* trigonal Tm2O2S(0001) with a hexagonal ZnO(0001)A overlayer: r2SCAN+rVV10 W_sep 1.98 J/m2, minimum distance across the interface d_min 1.98 Å, interfacial dipole 1.00 eV
* orthorhombic PbZrO3(001) with an orthorhombic SrHfO3(010) overlayer: r2SCAN+rVV10 W_sep 2.78 J/m2, minimum distance across the interface d_min 2.06 Å, interfacial dipole -1.22 eV
* Cu3Au(111) on NaF(001) (rock salt structure): r2SCAN+rVV10 (remark: this method failed a lab check: a work of adhesion's change between two substrates) W_sep 0.38 J/m2, W_ad (capped at 2γ_metal) 0.38 J/m2, contact angle (CA) 140 degrees
* P4/nmm LaOCl(001) on P4/nmm BiOI(001): r2SCAN+rVV10 W_sep 0.335 J/m2, minimum distance across the interface d_min 3.83 Å, interfacial dipole 0.494 eV
* orthorhombic ThS2(100) with a tetragonal TiAl(001) overlayer: r2SCAN+rVV10 (remark: this method failed a lab check: work of separation) W_sep 2.76 J/m2
* rock-salt PaN(111) with a Td-WTe2(001) overlayer: r2SCAN+rVV10 W_sep 2.04 J/m2, minimum distance across the interface d_min 3.08 Å, contact potential across the interface 1.35 eV
* orthorhombic SrNbO3(100) with a cubic RhSi(110) overlayer: r2SCAN+rVV10 W_sep 2.12 J/m2, minimum distance across the interface d_min 1.72 Å, contact potential across the interface 2.81 eV
* tetragonal GeO2(100) with a tetragonal TaO2(110) overlayer: r2SCAN+rVV10 (remark: this method failed a lab check: work of separation) W_sep 1.55 J/m2